compound  symmetry  functional  magnetic moment per formula unit [μB]
tetragonal FeRh<sub>2</sub>Sn<sub>2</sub>Ti<sub>2</sub>  P-4m2, no. 115  r2SCAN  0.00